Q: What does GFN1-xTB (tight binding) give for rhombohedral Al₄BAs₅ [R3m]?
A: The bulk elastic modulus is 79 GPa.

Q: What does HISS give for cubic Sc₂CdIn [Fm3̄m]?
A: The density of electronic states g(E) within roughly 0.2 eV on either side of the Fermi level is 0.558 states/eV per atom and the average Fermi velocity is 4.237 10⁵ m/s.

Q: What does r2SCAN+rVV10 give for hexagonal CdS (0001)A on cubic Na₂Se (111)?
A: The interface separation energy is 0.702 J/m², the d_min (film–substrate) is 2.75 angstrom and the interface dipole (ID) is 1.82 eV.

Q: What does HSE06 with spin–orbit coupling give for electron carriers in monoclinic KHC₃O₂ [P2₁/c] (remark: The electrons are so heavy that they may hop rather than move in bands, which the calculation assumes)?
A: The maximum PF/τ at 300 K is 5.8 ×10¹⁰ W/(m K² s), the maximum PF/τ at 600 K is 4.8 ×10¹⁰ W/(m K² s) and the maximum PF/τ at 900 K is 3.7 ×10¹⁰ W/(m K² s).